DFT results

Sr3GeO5 in P-43m was studied in r²SCAN, where its calculated band gap equals 2.9 eV.
Y3IrAl3Si2 in P-62m was studied in r²SCAN, where its states at the Fermi level per eV per atom of its element (Y 4d) equals 0.42, its states at the Fermi level per eV per atom of its element (Ir 5d) equals 0.21, its states at the Fermi level per eV per atom of its element (Al 3p) equals 0.13 and its states at the Fermi level per eV per atom of its element (Si 3p) equals 0.076.
Ba3HfZr2O9 in P-3m1 (+1.12% shear deformation between [0001] and [11-20]) was studied in HSE (remark: without LO-TO splitting), where its top optical phonon equals 796 cm-1.
Within PET-OMat-S (machine-learned potential), BaTa2O6 in P-31m is found to have a bulk modulus of 88 GPa.
Within r²SCAN, K3Ta2AsS11 in Cc is found to have a shear modulus of 10.3 GPa, a Young's modulus of 25.8 GPa, a Poisson ratio of 0.25, a density of 3.47 g/cm³, a hydrostatic bulk modulus of 16.4 GPa and a universal anisotropy index of 0.54.
Zr5Ge3 in P63/mcm was studied in r²SCAN, where its cohesive energy equals 5.89 eV per atom.
KCuTiSe3 in P21/m was studied in r²SCAN, where its energy of formation equals -1.2 eV/atom.
Within r²SCAN with spin–orbit coupling, holes in GaSe2 in P1 (remark: The undoped crystal's own electrons and holes change the coefficient by 10 μV/K or more up to 10¹⁸ per cm³ at 900 K, and the second set's often at heavier doping and lower temperature too. Those values hang on the gap, and on giving electrons and holes the same relaxation time. r2SCAN usually makes a gap too narrow. HSE06 gives these bands a gap of 1.57 eV) is found to have a highest power factor over relaxation time (300 K) of 8.7 ×10¹⁰ W/(m K² s), a highest power factor over relaxation time (600 K) of 22 ×10¹⁰ W/(m K² s) and a highest power factor over relaxation time (900 K) of 34 ×10¹⁰ W/(m K² s).
In3Ga4Sn in Pmmn was studied in r²SCAN, where its states at the Fermi level equals 0.44 per eV per atom.
half-Heusler ZrIrAs was studied in MACE-MPA-0 (machine-learned potential), where its energy of formation equals -0.9 eV/atom.
Within HSE, Mg2BrCl3 in R-3m is found to have a calculated least direct gap of 6.52 eV and a calculated band gap with spin-orbit coupling of 6.45 eV.
Within SCAN+rVV10, a Mo3InS3(0001) slab in P63/m (t_film = 4.4 Å) (remark: doubtful: it includes the strain energy of another functional's geometry) is found to have a surface energy of 1.0 J/m2.
CsSrSbO3 in P213 (temperature: 300) was studied in r²SCAN, where its lattice thermal conductivity along c at 300 K by the Boltzmann equation in r2SCAN equals 0.50 W/(m K).
Sc4Te5S in C2/m (T/K = 600) was studied in r²SCAN+rVV10 (remark: metallic, and in good metals electrons carry most of the heat; the lattice part leaves out scattering by electrons, so may be too high), where its lattice thermal conductivity (a) equals 1.1 W/(m K), its lattice thermal conductivity (b) equals 1.8 W/(m K) and its lattice thermal conductivity (c) equals 0.85 W/(m K).
CsLiZnS2 in I-4m2 was studied in r²SCAN shifted to the HSE06 gap, where its refractive index at 589 nm (across c) equals 2.16 and its refractive index at 589 nm (along c) equals 2.10.
A Mg atom occupying an Y lattice site in Y2S3 in Pnma (direct coordinates 0.01 0.25 0.19, Wyckoff symbol 4c) was studied in DD-RSH-CAM, where its transition level above valence band (+1/-1) equals 0.66 eV and its transition level below conduction band (+1/-1) equals 1.00 eV.